First-principles data

| crystal | space group | system | functional | result |
|---|---|---|---|---|
| HfSnPtSe6 | R3 | sheet, 1 layer | r2SCAN+D3(BJ) | mean electron effective mass 1.41 electron masses |
| VTiInBr6 | C2 | - | hybrid DFT (HSE06) | sizes of the largest moments within atomic spheres (V) 2.58 μB; sizes of the largest moments within atomic spheres (Ti) 0.90 μB |